First-principles data

According to PET-OMAD-S (machine-learned potential), ordered Sn0.25Si0.25Ge0.5 (R3m) has a volume of the unit cell (hexagonal axes) of 296.6 Å³ and a number of atoms in the cell of 12.